First-principles data

Crystal; Symmetry; Case; Method; Result
tetragonal Mn4Nb4TaP4; I4/m; double counting: fixed, bands: pbesol, kelvin: 600; PBEsol+DMFT at 600 K with a fixed double counting; proportion of states on the magnetic ions at the poorer edge of the DMFT band gap, defined as 0 if the gap is absent or set by a broad band 0.00 %
Cr6TcOs; Pm-3; double counting: fixed, kelvin: 600; PBEsol+DMFT at 600 K with a fixed double counting; proportion of states on the magnetic ions at the poorer edge of the DMFT band gap, defined as 0 if the gap is absent or set by a broad band 0.00 %
hexagonal Pd3Fe2Ge3; P6_3/mcm; double counting: fixed, bands: r2scan, kelvin: 600; r²SCAN+DMFT at 600 K with a fixed double counting; proportion of states on the magnetic ions at the poorer edge of the DMFT band gap, defined as 0 if the gap is absent or set by a broad band 0.00 %
monoclinic FePd (iron palladium); P2_1/m; double counting: fixed, bands: pbesol, kelvin: 600; PBEsol+DMFT at 600 K with a fixed double counting; "proportion of states on the magnetic ions at the poorer edge of the DMFT band gap, defined as 0 if the gap is absent or set by a broad band 0.00 %; DMFT average long-lived local moment per Fe atom 2.77 Bohr magnetons"
Mg2Hf2VN5; C2/m; double counting: fixed, bands: pbesol, kelvin: 600; PBEsol+DMFT at 600 K with a fixed double counting; proportion of states on the magnetic ions at the poorer edge of the DMFT band gap, defined as 0 if the gap is absent or set by a broad band 0.00 %